Calculated properties

r²SCAN predicts that AuCu3-type ScIn3 (space group Pm-3m) has a rms displacement along one axis at 0 K (Sc) of 0.051 Å and a rms displacement along one axis at 0 K (In) of 0.042 Å.